Calculated properties

When orthorhombic CuEr4S3 (Cmmm) is calculated with r2SCAN meta-GGA, the unit cell volume (16 atoms) is 331.7 Å³ and the volume per atom is 20.73 Å³.